Crystal	Space group	System	Theory	Total magnetic moment per atom [μ_B/atom]
NaCrS2	P-3m1	on the lattice of NaRhS2	LC-ωPBE	0.8